First-principles data

At the PET-MAD-S 1.6 (machine-learned potential) level, orthorhombic Ag2GaSbSe4 (Cmme) shows a volume of the unit cell (Z = 4) of 713.9 Å³.

According to r2SCAN+rVV10, monoclinic LiSiF5 (C2/c) has a unit cell volume of 336.6 Å³ and a number of atoms in the cell of 28.

At the vdW-DF level, BaAg5 (F-43m) shows a unit cell volume (Z = 4) of 584.7 Å³.

According to DFT-r2SCAN, monoclinic LaGa4Ge2 (C2) has a unit cell volume of 295.7 Å³ and a number of atoms in the cell of 14.

According to DFT (LDA), tetragonal CsNaCl2 (P4/nmm) has a conventional cell volume (8 atoms) of 238.3 Å³.

According to r2SCAN+rVV10, triclinic C12H10Br2N2Zn (P-1) has a conventional cell volume (54 atoms) of 631.8 Å³.

At the DFT-r2SCAN level, orthorhombic K2PtSb2 (Cmcm) shows a unit cell volume (20 atoms) of 658.7 Å³.

At the DFT (LDA) level, rhombohedral AgAlTe2 (R3m) shows a cell volume V (hexagonal axes, 12 atoms) of 288.5 Å³ and a volume per atom of 24.05 Å³.